DFT results

r2SCAN+rVV10 gives Y2IrGe2 (C2/m, No. 12) a plasma frequency maximized over polarization directions of 3.58 eV and a plasma frequency anisotropy (ωp,max − ωp,min) of 1.20 eV.